First-principles data

r²SCAN predicts that Sc₂ZrRh [P4/mmm] has an elastic constant (C11) of 132 GPa, an elastic constant (C12) of 94.2 GPa, an elastic constant (C13) of 73.8 GPa, an elastic constant (C33) of 123 GPa, an elastic constant (C44) of 48.2 GPa and an elastic constant (C66) of 38.4 GPa. r2SCAN+rVV10 gives KNbBr6 [C2/c] a volume of 32.0 Å³ per atom. r²SCAN predicts that Hf₆RuSn₂ [P-62m] has a field gradient Vzz (Ru) of 17.8 ×10²¹ V/m², a field gradient's asymmetry (Ru) of 0.00, a quadrupole coupling size (Ru) of 198 MHz, a highest NQR line (Ru) of 59.5 MHz, a field gradient Vzz (Sn) of 16.4 ×10²¹ V/m² and a field gradient's asymmetry (Sn) of 0.00. r2SCAN+rVV10 gives ordered Sr₀.₈Ca₀.₂S [I4/mmm] a nearest neighbours (Ca–S) of 2.88 Å and a nearest neighbours (Sr–S) of 2.92 Å. BEEF-vdW predicts that Mg4NiCu [I422] has a volume of 17.9 Å³ per atom. r2SCAN+rVV10 predicts that CsTlHgBr₄ [P2₁/m] has a mean Bader basin volume (Cs) of 39.5 Å³, a mean Bader basin volume (Tl) of 31.7 Å³, a mean Bader basin volume (Hg) of 24.1 Å³ and a mean Bader basin volume (Br) of 38.2 Å³. HSE predicts that AgGa₂PSe₂ [I-4m2] has a calculated smallest direct gap of 1.325 eV. r2SCAN with HSE06 band edges gives an oxygen interstitial in Ba₂ZnO₃ [C2/c] (in the growth that favours it most) (remark: further charges may be stable) a formation energy with Fermi level at valence band top (charge 0) of 1.33 eV, a formation energy with Fermi level at valence band top (charge -1) of 3.44 eV and a formation energy with Fermi level at valence band top (charge -2) of 5.65 eV. r2SCAN+rVV10 predicts that ordered CsTe₀.₅S₀.₅ [Pnma] has an electrons per atom (filled shells, Cs 5p) of 6.0, a band centre from the valence band top (filled shells, Cs 5p) of -8.58 eV, an electrons per atom (filled shells, Te 5s) of 1.9, a band centre from the valence band top (filled shells, Te 5s) of -9.84 eV, an electrons per atom (filled shells, Te 5p) of 4.6 and a band centre from the valence band top (filled shells, Te 5p) of -1.37 eV. HSE gives a neutral missing aluminum atom (site 1 of 5) in InAl₅N₄P₂ [Cm] (36-atom cell) a density of states within about 0.4 eV of the Fermi level of 0.037 states/eV per atom. r2SCAN+rVV10 gives tetragonal Ti₃Ge(110) on top of orthorhombic Cu₂SnTe₃(010) a work of separation of 2.22 J/m², a shortest distance across of 2.39 Å and a contact potential of -0.96 eV. r²SCAN gives Pd₂Au₂Zn₅ [P-1] a bulk modulus of 131 GPa. PET-OMat-S (machine-learned potential) predicts that CuMnGaSeS₂ [P1] (remark: not the ground state) has a volume of 21.0 Å³ per atom. r²SCAN predicts that the (010) surface of Na2Cu5Si4O14 [P-1] (ending in Cu over CuO, from the bulk band edges) has a surface electron affinity of 4.58 eV. r2SCAN+rVV10 with HSE06 band edges predicts that a strontium interstitial in Sr₃ScP₃ [P2₁/c] (remark: further charges may be stable) has an emission width at 300 K (hole capture at charge +1) of 0.26 eV. vdW-DF3-opt2 gives SrZrO3 [Pnma] a calculated smallest direct gap of 3.798 eV. PBEsol+DMFT predicts that TiPtGe [P6₃mc] has a calculated band gap of 0.00 eV. r²SCAN predicts that amorphous Si oxynitride with 29% N (remark: a learned potential made the glass) has a static dielectric constant of 4.92. r2SCAN+rVV10 predicts that hexagonal YB₂(10-11) on top of cubic Nb(110) has a work of separation of 3.46 J/m², a shortest distance across of 2.42 Å and a contact potential of -1.35 eV. r2SCAN+rVV10 gives cubic AlAs(110) on top of cubic MgO(100) a work of separation of 0.544 J/m², a shortest distance across of 1.88 Å and an interface dipole of 2.63 eV. r²SCAN gives Cs₃RbRe₂O₈ [C2/m] a mean electron mass of 9.00 electron masses. r2SCAN+rVV10 with HSE06 band edges predicts that tetragonal Ta₂B(211)/orthorhombic P(010) (remark: this method failed a lab check: a barrier's change between two metals on one substrate) has an electron barrier of 0.36 eV and a hole barrier of 0.04 eV. r²SCAN gives Ni₃Ir [Pmm2] a states at the Fermi level of 1.44 per eV per atom. r²SCAN gives Fe4Pd5Pt [P4/mmm] an interband ε2 (0.5 eV) of 67, an interband ε2 (0.75 eV) of 34, an interband ε2 (1 eV) of 30, an interband ε2 (1.25 eV) of 30, an interband ε2 (1.5 eV) of 29 and an interband ε2 (2 eV) of 22.